First-principles data

Task: estimate the r²SCAN+rVV10 result for LiInCl4 (C2/m).
Answer: E_above_hull 8 meV atom⁻¹, crystal binding energy relative to isolated atoms 3.26 eV atom⁻¹ and calculated density 3.18 g/cm3

Task: estimate the r²SCAN+rVV10 result for C6H14Cl2N2O2Zn (P-1, triclinic).
Answer: E_above_hull 249 meV atom⁻¹, crystal binding energy relative to isolated atoms 4.00 eV atom⁻¹ and calculated density 1.70 g/cm3

Task: estimate the r2SCAN meta-GGA result for Al8SbAs7 (F-43m).
Answer: E_above_hull 20 meV atom⁻¹, crystal binding energy relative to isolated atoms 3.77 eV atom⁻¹, calculated density 3.78 g/cm3 and formation energy per atom including spin-orbit coupling -0.561 eV atom⁻¹

Task: estimate the r2SCAN meta-GGA result for K2MgH4 (I4/mmm).
Answer: E_above_hull 0.0 meV atom⁻¹, crystal binding energy relative to isolated atoms 2.17 eV atom⁻¹ and calculated density 1.63 g/cm3

Task: estimate the r2SCAN meta-GGA result for half-Heusler AsCdLi.
Answer: E_above_hull 0.0 meV atom⁻¹, crystal binding energy relative to isolated atoms 2.43 eV atom⁻¹ and calculated density 5.21 g/cm3

Q: What does r²SCAN+rVV10 give for AmFI (P4/nmm, tetragonal)?
A: The E_above_hull is 0.0 meV atom⁻¹, the crystal binding energy relative to isolated atoms is 4.45 eV atom⁻¹, the calculated density is 8.48 g/cm3 and the formation energy per atom including spin-orbit coupling is -2.711 eV atom⁻¹.

Task: estimate the r²SCAN+rVV10 result for C12H16Cl2CuN8 (C2/c, monoclinic).
Answer: E_above_hull 251 meV atom⁻¹, crystal binding energy relative to isolated atoms 4.56 eV atom⁻¹ and calculated density 1.72 g/cm3

Q: What does r2SCAN meta-GGA give for ClO2PbPr (P21/m, monoclinic) (remark: 4f levels left out)?
A: The E_above_hull is 18 meV atom⁻¹, the calculated density is 6.16 g/cm3 and the formation energy per atom including spin-orbit coupling is -2.457 eV atom⁻¹.

Task: estimate the r2SCAN meta-GGA result for AmB2Li4O6 (P42/mnm, tetragonal).
Answer: E_above_hull 30 meV atom⁻¹, crystal binding energy relative to isolated atoms 5.44 eV atom⁻¹, calculated density 4.68 g/cm3 and formation energy per atom including spin-orbit coupling -2.509 eV atom⁻¹

Q: What does r²SCAN+rVV10 give for I3NY2 (C2/m, monoclinic)?
A: The E_above_hull is 45 meV atom⁻¹, the crystal binding energy relative to isolated atoms is 4.69 eV atom⁻¹, the calculated density is 5.16 g/cm3 and the formation energy per atom including spin-orbit coupling is -1.703 eV atom⁻¹.

Q: What does r²SCAN+rVV10 give for C22H16Ag4N14O12 (P-1, triclinic)?
A: The E_above_hull is 107 meV atom⁻¹, the crystal binding energy relative to isolated atoms is 5.15 eV atom⁻¹ and the calculated density is 2.74 g/cm3.

Task: estimate the r²SCAN+rVV10 result for Cl4CsLiPu (P21/m, monoclinic).
Answer: E_above_hull 28 meV atom⁻¹, crystal binding energy relative to isolated atoms 3.87 eV atom⁻¹, calculated density 4.71 g/cm3 and formation energy per atom including spin-orbit coupling -2.210 eV atom⁻¹